DFT results

1. BiKPo2 (R-3m, no. 166): r2SCAN+rVV10 abs(CQ) for Bi 6.80 MHz, max. NQR freq. (Bi) 1.13 MHz, main component Vzz of the EFG tensor at Po -9.37 ×10²¹ V/m², EFG asymmetry parameter η at the Po site 0.00
2. TmLiKF5 (P21/c, no. 14): r²SCAN abs(CQ) for Li 0.096 MHz, max. NQR freq. (Li) 0.049 MHz
3. Zn4Pd4Mg5 (I4/m, no. 87): r²SCAN abs(CQ) for Zn 13.8 MHz, max. NQR freq. (Zn) 3.95 MHz
4. ZnRh4La2Ge3 (P-4m2, no. 115): r²SCAN abs(CQ) for Zn 5.04 MHz, max. NQR freq. (Zn) 1.51 MHz
5. LaSc2Pd3 (P4/mmm): r²SCAN abs(CQ) for Sc 8.53 MHz, max. NQR freq. (Sc) 1.83 MHz
6. KScSnBr6 (P-31c): r2SCAN+rVV10 abs(CQ) for Sc 0.844 MHz, max. NQR freq. (Sc) 0.181 MHz, main component Vzz of the EFG tensor at Sn 1.40 ×10²¹ V/m², EFG asymmetry parameter η at the Sn site 0.00, main component Vzz of the EFG tensor at Br -13.5 ×10²¹ V/m², EFG asymmetry parameter η at the Br site 0.36
7. LiBiBr4 (C2/m): r2SCAN+rVV10 abs(CQ) for Bi 279 MHz, max. NQR freq. (Bi) 46.4 MHz
8. Pa2AsON (P3m1, no. 156): r²SCAN abs(CQ) for O 0.152 MHz, max. NQR freq. (O) 0.046 MHz, main component Vzz of the EFG tensor at N -0.80 ×10²¹ V/m², EFG asymmetry parameter η at the N site 0.00, abs(CQ) for N 0.396 MHz, max. NQR freq. (N) 0.297 MHz
9. Ga2Rh5As (Pbam, no. 55): r²SCAN abs(CQ) for As 75.3 MHz, max. NQR freq. (As) 37.6 MHz
10. Na2Mg2NiH6 (Pnma): r²SCAN abs(CQ) for Ni 1.94 MHz, max. NQR freq. (Ni) 0.983 MHz
11. Ti2CuZn6 (Cmmm): r²SCAN abs(CQ) for Cu 3.92 MHz, max. NQR freq. (Cu) 2.05 MHz
12. Cs2ZnPb (Cmcm): r²SCAN abs(CQ) for Zn 34.5 MHz, max. NQR freq. (Zn) 10.0 MHz, main component Vzz of the EFG tensor at Pb 8.46 ×10²¹ V/m², EFG asymmetry parameter η at the Pb site 0.68
13. MnCaAs2O7 (P21/c, no. 14): r2SCAN+U abs(CQ) for Mn 52.9 MHz, max. NQR freq. (Mn) 15.8 MHz
14. NiTiGe2 (P4/nmm, no. 129): r²SCAN abs(CQ) for Ni 1.10 MHz, max. NQR freq. (Ni) 0.549 MHz
15. MnGeS3O12 (R3c, no. 161): r2SCAN+U abs(CQ) for Ge 5.23 MHz, max. NQR freq. (Ge) 0.871 MHz, main component Vzz of the EFG tensor at S -4.38 ×10²¹ V/m², EFG asymmetry parameter η at the S site 0.31, abs(CQ) for S 7.35 MHz, max. NQR freq. (S) 3.73 MHz
16. CuLaCaSi3 (Fmmm, no. 69): r²SCAN abs(CQ) for La 9.28 MHz, max. NQR freq. (La) 1.87 MHz, main component Vzz of the EFG tensor at Cu 2.53 ×10²¹ V/m², EFG asymmetry parameter η at the Cu site 0.35, abs(CQ) for Cu 13.5 MHz, max. NQR freq. (Cu) 6.87 MHz
17. TiScGe (I4/mmm, no. 139): r²SCAN abs(CQ) for Ti 4.52 MHz, max. NQR freq. (Ti) 0.930 MHz, main component Vzz of the EFG tensor at Ge -0.96 ×10²¹ V/m², EFG asymmetry parameter η at the Ge site 0.00, abs(CQ) for Ge 4.57 MHz, max. NQR freq. (Ge) 0.761 MHz
18. BiHfTe (R-3m): r2SCAN+rVV10 abs(CQ) for Hf 976 MHz, max. NQR freq. (Hf) 209 MHz, main component Vzz of the EFG tensor at Te -2.86 ×10²¹ V/m², EFG asymmetry parameter η at the Te site 0.00
19. KAlMo2O8 (P-3m1): r²SCAN abs(CQ) for Al 0.419 MHz, max. NQR freq. (Al) 0.126 MHz, main component Vzz of the EFG tensor at Mo 2.41 ×10²¹ V/m², EFG asymmetry parameter η at the Mo site 0.00, abs(CQ) for Mo 1.28 MHz, max. NQR freq. (Mo) 0.385 MHz
20. MnHgCu2Se4 (I-42m, no. 121): r²SCAN abs(CQ) for Mn 16.1 MHz, max. NQR freq. (Mn) 4.83 MHz, main component Vzz of the EFG tensor at Se 7.73 ×10²¹ V/m²
21. ZnAs (Imm2, no. 44): r²SCAN abs(CQ) for As 190 MHz, max. NQR freq. (As) 95.3 MHz
22. InNiTeO6 (P42nm, no. 102): r2SCAN+U abs(CQ) for In 133 MHz, max. NQR freq. (In) 22.0 MHz, main component Vzz of the EFG tensor at Te 7.27 ×10²¹ V/m², EFG asymmetry parameter η at the Te site 0.54
23. CeEuCuTeSe2 (Cmcm): r2SCAN+rVV10 abs(CQ) for Cu 6.50 MHz, max. NQR freq. (Cu) 3.68 MHz, main component Vzz of the EFG tensor at Te -13.2 ×10²¹ V/m², EFG asymmetry parameter η at the Te site 0.36, main component Vzz of the EFG tensor at Se 10.8 ×10²¹ V/m², EFG asymmetry parameter η at the Se site 0.08
24. Ir2Mg4Sr (P42/mnm, no. 136): r²SCAN abs(CQ) for Mg 9.29 MHz, max. NQR freq. (Mg) 2.72 MHz
25. Sr2BiH (P4/nmm): r2SCAN+rVV10 abs(CQ) for H 0.0027 MHz, max. NQR freq. (H) 0.002 MHz
26. K2NiTiSe4 (C2/c): r2SCAN+rVV10 abs(CQ) for Ti 10.9 MHz, max. NQR freq. (Ti) 2.21 MHz
27. SnRh3B (R-3m, no. 166): r²SCAN abs(CQ) for B 0.564 MHz, max. NQR freq. (B) 0.282 MHz
28. InPtCa (P-62m, no. 189): r²SCAN abs(CQ) for In 68.6 MHz, max. NQR freq. (In) 11.0 MHz
29. GaIn4CoY (P4/mmm, no. 123): r²SCAN abs(CQ) for Ga 24.4 MHz, max. NQR freq. (Ga) 12.2 MHz
30. OsCoSrO6 (P312, no. 149): r2SCAN+U abs(CQ) for Co 18.0 MHz, max. NQR freq. (Co) 3.84 MHz, main component Vzz of the EFG tensor at O -3.82 ×10²¹ V/m², EFG asymmetry parameter η at the O site 0.89, abs(CQ) for O 2.37 MHz, max. NQR freq. (O) 0.637 MHz
31. IrCr2B2 (Immm, no. 71): r²SCAN abs(CQ) for B 0.941 MHz, max. NQR freq. (B) 0.471 MHz
32. AuPd6La2B (C2/m, no. 12): r²SCAN abs(CQ) for B 0.256 MHz, max. NQR freq. (B) 0.130 MHz